HfVRh4Zn2 (P4/mmm) was studied in r²SCAN, where its mass density equals 11.2 g/cm^3. MnScTiS4 (Imma) was studied in r²SCAN, where its mass density equals 3.22 g/cm^3, its decomposition energy (negative if stable) equals 32 meV per atom, its atomisation energy per atom equals 5.06 eV/atom and its electronic density of states at the Fermi level N(E_F) equals 0.24 per eV per atom. Cu2BeGeSe4 (I-42m) was studied in r²SCAN, where its mass density equals 5.36 g/cm^3, its decomposition energy (negative if stable) equals 36 meV per atom and its atomisation energy per atom equals 3.63 eV/atom. RhTi3S6 (R-3) was studied in r²SCAN, where its mass density equals 4.22 g/cm^3, its decomposition energy (negative if stable) equals -7 meV per atom, its atomisation energy per atom equals 5.13 eV/atom and its electronic density of states at the Fermi level N(E_F) equals 0.52 per eV per atom. Within HSE06, LiCu2VSeS3 (Cm) is found to have a mass density of 3.296 g/cm^3, a mean nearest-neighbour (NN) spacing of 2.249 Å, a lattice parameter a of 7.667 Å, a unit-cell parameter b of 7.823 Å, a c-axis lattice parameter of 6.055 Å and an angle between the a and c axes of the conventional cell of 92.03 deg. BaPd(SeO3)2 (C2/c) was studied in r²SCAN, where its mass density equals 4.77 g/cm^3, its decomposition energy (negative if stable) equals -2 meV per atom and its atomisation energy per atom equals 4.20 eV/atom. amorphous Al57Ge31Y12 oxide was studied in r²SCAN+rVV10 (remark: a learned potential made the glass), where its ρ equals 3.934 g/cm^3, its Young's modulus of elasticity equals 115.200 GPa, its mean cation coordination number equals 4.796, its mean bond length equals 1.891 Å and its formation energy equals -2.777 eV/atom. MnZn15 (P-6m2) was studied in r²SCAN, where its mass density equals 7.65 g/cm^3. Within r²SCAN, calcium hafnium oxide (R-3) is found to have a mass density of 6.56 g/cm^3, a decomposition energy (negative if stable) of 31 meV per atom and an atomisation energy per atom of 7.02 eV/atom. MgW2CoP4 (P21/m) was studied in r²SCAN+rVV10, where its mass density equals 8.18 g/cm^3, its decomposition energy (negative if stable) equals 94 meV per atom, its atomisation energy per atom equals 5.18 eV/atom and its electronic density of states at the Fermi level N(E_F) equals 0.37 per eV per atom. Within r²SCAN, Sr3FeO6 (P21/c) is found to have a mass density of 4.93 g/cm^3, a decomposition energy (negative if stable) of 115 meV per atom and an atomisation energy per atom of 4.98 eV/atom. Within r²SCAN, Ru3Pd (P-6m2) is found to have a mass density of 12.27 g/cm^3, a decomposition energy (negative if stable) of 62 meV per atom, an atomisation energy per atom of 5.69 eV/atom and an electronic density of states at the Fermi level N(E_F) of 0.69 per eV per atom. Eu2Y2Se5 (I4/mmm) was studied in r²SCAN, where its mass density equals 5.89 g/cm^3, its decomposition energy (negative if stable) equals 198 meV per atom, its atomisation energy per atom equals 4.88 eV/atom and its electronic density of states at the Fermi level N(E_F) equals 0.57 per eV per atom. Within r²SCAN, MgBe2N2 (P-3m1) is found to have a mass density of 3.09 g/cm^3, a decomposition energy (negative if stable) of -93 meV per atom and an atomisation energy per atom of 4.99 eV/atom. Within r²SCAN, L12 TiCo3 is found to have a mass density of 8.08 g/cm^3, an atomisation energy per atom of 4.88 eV/atom and an electronic density of states at the Fermi level N(E_F) of 0.85 per eV per atom. LiFeSi2O6 (C2/c) was studied in r²SCAN+U, where its mass density equals 3.41 g/cm^3 and its decomposition energy (negative if stable) equals -4 meV per atom. Within r²SCAN, SrNiGa (P4/nmm) is found to have a mass density of 5.17 g/cm^3. LiIn3As2Se2 (P-4m2) was studied in r²SCAN+rVV10, where its mass density equals 5.08 g/cm^3, its decomposition energy (negative if stable) equals 6 meV per atom and its atomisation energy per atom equals 3.32 eV/atom. Cu2SnO5 (C2/c) was studied in r²SCAN+rVV10, where its mass density equals 6.60 g/cm^3, its decomposition energy (negative if stable) equals 92 meV per atom and its atomisation energy per atom equals 4.31 eV/atom. Within r²SCAN, Zr16N15 (Im-3m) is found to have a mass density of 7.19 g/cm^3, an atomisation energy per atom of 7.14 eV/atom and an electronic density of states at the Fermi level N(E_F) of 0.356 per eV per atom. Au2InPd7Sn2 (Cm) was studied in r²SCAN, where its mass density equals 12.32 g/cm^3, its mean nearest-neighbour (NN) spacing equals 2.758 Å, its lattice parameter a equals 6.018 Å, its unit-cell parameter b equals 9.142 Å, its c-axis lattice parameter equals 7.457 Å and its angle between the a and c axes of the conventional cell equals 101.6 deg. Within r²SCAN, ZnRh2O5 (P63/mmc) is found to have a mass density of 6.11 g/cm^3, a decomposition energy (negative if stable) of 238 meV per atom, an atomisation energy per atom of 4.21 eV/atom and an electronic density of states at the Fermi level N(E_F) of 0.48 per eV per atom. Within r²SCAN+rVV10, amorphous SnO2/SiO2-doped In2O3 (12.5 mol% SnO2 and 8.9 mol% SiO2) (remark: a learned potential made the glass) is found to have a ρ of 6.606 g/cm^3, a Young's modulus of elasticity of 107.957 GPa, a mean cation coordination number of 5.591, a mean bond length of 2.136 Å and a formation energy of -1.848 eV/atom. CaCd2Se2S (Cmc21) was studied in r²SCAN+rVV10, where its mass density equals 4.31 g/cm^3, its decomposition energy (negative if stable) equals 139 meV per atom and its atomisation energy per atom equals 3.40 eV/atom.